* CsI4Sc (space group #82): HSE06 hybrid DFT calculated band gap 3.93 eV
* CdK5P (space group #187): r2SCAN meta-GGA calculated band gap 0.00 eV
* CuLaP2Zn (space group #156): HSE06 hybrid DFT calculated band gap 0.45 eV
* SbSnTe (space group #164): DFT (PBEsol) calculated band gap 0.00 eV
* CaMgN2 (space group P63/mmc): HSE06 hybrid DFT calculated band gap 1.37 eV
* GaNaO4Zn2 (space group #31): HSE06 hybrid DFT calculated band gap 3.48 eV
* ordered Sc0.5In0.5N (space group #12), (001) biaxial strain, ε = -1.6%: DFT (PBEsol) calculated band gap 1.06 eV
* SnSi7 (space group Cmm2): HSE06@PBE (remark: doubtful) calculated band gap 0.63 eV